Calculated properties

CdZr2N (space group Cmcm, No. 63) | HISS | volume of the conventional unit cell (Z = 4) 269.7 Å³
Ni3ZnGa3Ge (space group R-3m) | OFR2 | cell volume V (hexagonal axes, Z = 6) 666.2 Å³ | volume per atom 13.88 Å³
A7 phosphorus | vdW-DF3-opt1 | cell volume V (hexagonal axes, 6 atoms) 96.34 Å³
SiSn (space group Pmma, No. 51) | SevenNet-0 (machine-learned potential) | unit cell volume 88.17 Å³ | number of formula units Z 2 | volume per atom 22.04 Å³
V3Fe4Sn (space group I4/mmm) | r2SCAN | cell volume 215.4 Å³ | number of atoms in the cell 16
HfZr5S6 (space group P-62m) | TM | volume of the conventional unit cell (12 atoms) 233.6 Å³ | volume per atom 19.47 Å³
CuW6Ta (space group P4/mmm, No. 123) | HSE12s | cell volume V (8 atoms) 125.6 Å³
ZnGeN2 (space group R3m) | MACE-MPA-0 (machine-learned potential) | volume of the unit cell (hexagonal axes, Z = 3) 145.6 Å³
Al3GaIn2P3As3 (space group Cm, No. 8) | PET-OMAD-S+D3(BJ) (machine-learned potential) | volume of the conventional unit cell (Z = 2) 540.6 Å³ | volume per atom 22.53 Å³
C14H12F12I2N2 (space group P-1, No. 2) | PET-MAD-S 1.6+D3(BJ) (machine-learned potential) | volume of the unit cell 497.3 Å³ | number of atoms in the cell 42
RhTlLi2O4 (space group P2/m, No. 10) | optB88-vdW | conventional cell volume (Z = 1) 87.91 Å³ | volume per atom 10.99 Å³
Mo8Cu (space group I4/mmm, No. 139) | HSE06 | volume of the unit cell 272.0 Å³ | number of atoms in the cell 18
GaPSe4 (space group P-42c, No. 112) | HSE06+D3 | volume of the unit cell 344.3 Å³ | number of atoms in the cell 12
NiLiF3 (space group P1, No. 1) | r²SCAN+rVV10 | cell volume V 198.8 Å³ | number of atoms in the cell 20
Cd4SiSe6 (space group Cc, No. 9) | r²SCAN+rVV10 | unit cell volume (44 atoms) 1145 Å³ | volume per atom 26.02 Å³
Ti4N3 (space group C2/m, No. 12) | r2SCAN | unit cell volume (Z = 2) 150.5 Å³